Computed values

At the PBE level, Li2ZnH4 (Fd-3m) shows a magnetic moment per formula unit of 0.00 μB.

At the r2SCAN level, Li2Nb4O11 (C2/c) shows a magnetic moment per formula unit of 0.00 μB.

At the HSE06 level, HfSi5N8 (Pnma) shows a magnetic moment per formula unit of 0.00 μB.

According to rev-vdW-DF2, Zr2VS4Te2 (Cm) (remark: another spin order may be lower) has a magnetic moment per formula unit of 1.22 μB.

At the r2SCAN level, CrPt5 (Cm) (remark: another spin order may be lower) shows a magnetic moment per formula unit of 3.01 μB.

According to r2SCAN, VWIn (P4/nmm) has a magnetic moment per formula unit of 0.00 μB.

According to r2SCAN, Pt2CuSn4 (R-3m) has a magnetic moment per formula unit of 0.00 μB.

At the r2SCAN+rVV10 level, Rh2Al2Bi (C2/m) shows a magnetic moment per formula unit of 0.00 μB.

According to PBE, LiCrO2 (C2/m) has a magnetic moment per formula unit of 0.00 μB.

At the PBEsol level, TaNbCr3Co (P2/m) shows a magnetic moment per formula unit of 0.48 μB.

At the r2SCAN+U level, NiIr2O5 (Cm) shows a magnetic moment per formula unit of 0.30 μB.

According to r2SCAN+U, MgFe2F6 (Pnnm) has a magnetic moment per formula unit of 0.00 μB.

At the LAK level, CePd2Si2 (I4/mmm) (remark: other calculations of this phase find no net moment) shows a magnetic moment per formula unit of 0.79 μB.

According to revPBE, Sc2Ru3Fe3C2 (P-4m2) (remark: another spin order may be lower) has a magnetic moment per formula unit of 2.69 μB.

At the rev-vdW-DF2 level, GeAs2S (R3m) shows a magnetic moment per formula unit of 0.00 μB.

At the r2SCAN level, GdTeI6 (P1) shows a magnetic moment per formula unit of 7.00 μB.

At the r2SCAN level, ScInSe3 (Cmc2_1) shows a magnetic moment per formula unit of 0.00 μB.

At the r2SCAN level, FeCuO (P4/nmm) (remark: not the ground state) shows a magnetic moment per formula unit of 3.86 μB.

At the r2SCAN level, Au2Sn (Cmcm) shows a magnetic moment per formula unit of 0.00 μB.

According to r2SCAN, Li3GaAl2O6 (P43212) has a magnetic moment per formula unit of 0.00 μB.

At the r2SCAN level, Ra2Ge (Fm-3m) shows a magnetic moment per formula unit of 0.00 μB.

According to r2SCAN+D4, antimony oxysulfide (P4/nmm) has a magnetic moment per formula unit of 0.00 μB.

At the HSE06 level, Zn2BeTe3 (Cc) shows a magnetic moment per formula unit of 0.00 μB.

According to r2SCAN, Na3Rh2PuS6 (C2/m) has a magnetic moment per formula unit of 0.00 μB.